r²SCAN predicts that K3Tb2DyO6 (space group C2/m, No. 12) has a nearest-neighbour bond length d(Dy–O) of 2.31 Å, a nearest-neighbour bond length d(Tb–O) of 2.32 Å and a nearest-neighbour bond length d(K–O) of 2.78 Å.